r2SCAN predicts that As<sub>3</sub>Fe<sub>2</sub>Ti<sub>2</sub>Zr<sub>2</sub> [P1] has a unit cell volume of 276.6 Å³ and a number of atoms in the cell of 18.